DFT results

| crystal | space group | functional | powder SHG coefficient [pm/V] | maximum second-order NLO coefficient d for co-polarized fundamental and SH waves [pm/V] | Miller δ [pm/V] |
|---|---|---|---|---|---|
| CaY2SnO6 | R3 | DFT (r2SCAN) | 0.76 | 1.13 | 0.036 |
| AgCu2PS4 | Pmn21 | DFT (r2SCAN) | 12.6 | 21.2 | 0.040 |